crystal  symmetry  theory  result
SiGe3O8  P3m1  DFT-LDA  cell volume (12 atoms) 233.0 Å³
hexagonal Au$_{3}$Pd$_{3}$Zr  P6$_{3}$/m  r2SCAN meta-GGA  unit cell volume (Z = 2) 235.3 Å³